Nb3O7F (Cmmm) by DFT (r2SCAN) -> V_zz(F) 13.7 ×10²¹ V/m², (V_xx − V_yy)/V_zz at the F site 0.08
C12H13NO3 (P21) by r2SCAN+rVV10 -> V_zz(N) -7.57 ×10²¹ V/m², (V_xx − V_yy)/V_zz at the N site 0.31, magnitude of e²qQ/h at the N site 3.74 MHz, highest N NQR frequency 3.10 MHz
MnTeS (P2/m) by r2SCAN+rVV10 -> V_zz(Te) -18.8 ×10²¹ V/m², (V_xx − V_yy)/V_zz at the Te site 0.87, V_zz(S) -2.49 ×10²¹ V/m², (V_xx − V_yy)/V_zz at the S site 0.57, magnitude of e²qQ/h at the S site 4.18 MHz, highest S NQR frequency 2.20 MHz
La3Mg3Pt2Cu (P-62m) by DFT (r2SCAN) -> V_zz(La) -5.33 ×10²¹ V/m², magnitude of e²qQ/h at the La site 26.5 MHz, highest La NQR frequency 5.68 MHz, V_zz(Mg) 0.41 ×10²¹ V/m², (V_xx − V_yy)/V_zz at the Mg site 0.67
Am2O2Br (C2/m) by DFT (r2SCAN) -> V_zz(Br) 2.26 ×10²¹ V/m², (V_xx − V_yy)/V_zz at the Br site 0.29, magnitude of e²qQ/h at the Br site 16.8 MHz, highest Br NQR frequency 8.54 MHz
Sr2Pa2O5Se2 (I4/mmm) by DFT (r2SCAN) -> V_zz(Se) 5.78 ×10²¹ V/m², (V_xx − V_yy)/V_zz at the Se site 0.00
HgGaPaO5 (C2/c) by DFT (r2SCAN) -> V_zz(Ga) 5.01 ×10²¹ V/m², (V_xx − V_yy)/V_zz at the Ga site 0.59, magnitude of e²qQ/h at the Ga site 20.7 MHz, highest Ga NQR frequency 10.9 MHz
ZrCoGe3 (Pbcm) by DFT (r2SCAN) -> V_zz(Zr) -3.06 ×10²¹ V/m², (V_xx − V_yy)/V_zz at the Zr site 0.59, magnitude of e²qQ/h at the Zr site 13.0 MHz, highest Zr NQR frequency 3.68 MHz, V_zz(Co) -1.25 ×10²¹ V/m², (V_xx − V_yy)/V_zz at the Co site 1
LiAg (I4_1/amd) by DFT (r2SCAN) -> V_zz(Li) -0.01 ×10²¹ V/m², V_zz(Ag) 1.18 ×10²¹ V/m², (V_xx − V_yy)/V_zz at the Ag site 0.00
La6Rh2IrN (R3) by DFT (r2SCAN) -> V_zz(N) -0.18 ×10²¹ V/m², (V_xx − V_yy)/V_zz at the N site 0.00, magnitude of e²qQ/h at the N site 0.089 MHz, highest N NQR frequency 0.067 MHz
C20H30Li2N2O12 (P-1) by r2SCAN+rVV10 -> V_zz(Li) -0.111 ×10²¹ V/m², (V_xx − V_yy)/V_zz at the Li site 0.52, magnitude of e²qQ/h at the Li site 0.107 MHz, highest Li NQR frequency 0.056 MHz, V_zz(N) -8.86 ×10²¹ V/m², (V_xx − V_yy)/V_zz at the N site 0.38
CoIr6Zn (C2/m) by DFT (r2SCAN) -> V_zz(Co) 4.99 ×10²¹ V/m², (V_xx − V_yy)/V_zz at the Co site 0.23, magnitude of e²qQ/h at the Co site 50.7 MHz, highest Co NQR frequency 10.8 MHz, V_zz(Zn) -0.20 ×10²¹ V/m², (V_xx − V_yy)/V_zz at the Zn site 0.32
Ni2Mn3V(PO4)6 (P1) by r2SCAN+U -> V_zz(V) -10.6 ×10²¹ V/m², (V_xx − V_yy)/V_zz at the V site 0.24, magnitude of e²qQ/h at the V site 13.3 MHz, highest V NQR frequency 2.83 MHz
CaAgGa (C2/m) by DFT (r2SCAN) -> V_zz(Ca) 0.58 ×10²¹ V/m², (V_xx − V_yy)/V_zz at the Ca site 0.49, magnitude of e²qQ/h at the Ca site 0.572 MHz, highest Ca NQR frequency 0.120 MHz, V_zz(Ag) -6.54 ×10²¹ V/m², (V_xx − V_yy)/V_zz at the Ag site 0.46
ZrPd5Pt6 (Immm) by DFT (r2SCAN) -> V_zz(Zr) -2.25 ×10²¹ V/m², (V_xx − V_yy)/V_zz at the Zr site 0.63, magnitude of e²qQ/h at the Zr site 9.60 MHz, highest Zr NQR frequency 2.70 MHz
FeNi7Rh2 (P-1) by DFT (r2SCAN) -> V_zz(Fe) -2.27 ×10²¹ V/m², (V_xx − V_yy)/V_zz at the Fe site 0.34, V_zz(Rh) 1.56 ×10²¹ V/m², (V_xx − V_yy)/V_zz at the Rh site 0.03